VW [Fd-3m]
functional: optPBE-vdW
remark: without LO-TO splitting
highest zone-center phonon frequency: 279 cm⁻¹

orthorhombic yttrium silicide Y2Si [No. 38]
functional: DFT (r2SCAN)
density: 4.33 g/cm³
energy above competing phases: 69 meV/atom
cohesive energy: 4.93 eV/atom
states at Fermi level: 0.50 per eV per atom